PET-MAD-S 1.6 (machine-learned potential) gives Y3PdIn5 (P-62m) a G_H of 40.84 GPa, a Young's modulus (Voigt–Reuss–Hill average) of 103.4 GPa, an elastic stiffness coefficient c11 of 128.4 GPa, an elastic stiffness coefficient c12 of 56.61 GPa, an elastic stiffness coefficient c13 of 50.41 GPa and an elastic stiffness coefficient c33 of 99.39 GPa.